DFT results

1. Fe5Pt2 (C2/m), double counting: fixed, bands: r2scan, kelvin: 600: r2SCAN+DMFT at 600 K with a fixed double counting magnetic ions' share of the states at the poorer edge of the gap by DMFT, taken as 0 if there is no gap or a wide band sets it 0.00 %, mean lasting moment of the Fe atoms by DMFT 2.33 μB
2. HfCo4As2 (P42/mnm), Sn substituting for As, 1 in 8: GGA-PBEsol substitution energy 1.72 eV
3. C2/c Pd5B2(201) on Fm-3m Cu(111): r2SCAN+rVV10 work of separation 3.17 J/m², shortest distance across 2.21 Å, contact potential -0.0425 eV
4. BaRh2SiS6 (Cc): r²SCAN volume 23.1 Å³/atom
5. Cd4HgSeTe4 (I-4m2): r²SCAN lowest optical phonon at the zone centre (negative if imaginary) 21.10 cm⁻¹
6. MgZnSeS (P3m1): r²SCAN (remark: signs depend on the cell's orientation) piezoelectric strain coefficient (d15) -8.7 pC/N, piezoelectric strain coefficient (d22) 5.0 pC/N, piezoelectric strain coefficient (d31) -1.7 pC/N, piezoelectric strain coefficient (d33) 3.4 pC/N
7. LaMnSi (Pnma): HSE06 formation energy -0.58 eV/atom
8. CaMg2P2 (P-3m1), temperature: 300: Boltzmann equation in the hybrid HSE06 mean lattice thermal conductivity at 300 K by the Boltzmann equation in HSE06 8.04 W/(m K), lattice thermal conductivity in its worst direction at 300 K by the Boltzmann equation in HSE06 7.32 W/(m K), ratio of the best direction's lattice thermal conductivity to the worst's at 300 K by the Boltzmann equation in HSE06 1.15, mean width of the phonons, as a share of their frequency, at 300 K by the Boltzmann equation in HSE06 1.15 %, share of the lattice thermal conductivity that is tunnelling between modes at 300 K by the Boltzmann equation in HSE06 1.41 %
9. HfZrO4 (Pc), vacancy of Zr next to interstitial H, an ordered alloy: PBE0 (remark: the host may rearrange around v_Zr–H_i(+1); the host may rearrange around v_Zr–H_i(0)) transition level above valence band (+1/0) 1.69 eV
10. MgLa2ZrO6 (R-3), +1% isotropic strain within the (0001) plane: r²SCAN onset of strong absorption (10 per μm) 5.133 eV, reflectance at 589 nm 13.59 %, refractive index at 589 nm 2.168, extinction coefficient at 589 nm 0.000, refractive index at 193 nm 2.431, extinction coefficient at 193 nm 1.028
11. K2TlPuF6 (P21/c): r2SCAN+U volume 20.3 Å³/atom
12. TiVO3 (R-3): r2SCAN+U energy above hull 0.0 meV/atom, density 4.65 g/cm³
13. CsTlTe2Se4 (I-42m): HSE06 calculated band gap with spin-orbit coupling 0.00 eV
14. Ti4Ta2Ge5 (Ibam): r²SCAN formation energy -0.58 eV/atom
15. Zr10Al3Sb3(10-10) surface (P-62m): r²SCAN surface energy 1.62 J/m2
16. GaSiPS (P3m1): r2SCAN+rVV10 rms displacement along one axis at 0 K (Ga) 0.044 Å, rms displacement along one axis at 0 K (Si) 0.050 Å, rms displacement along one axis at 0 K (P) 0.050 Å, rms displacement along one axis at 0 K (S) 0.051 Å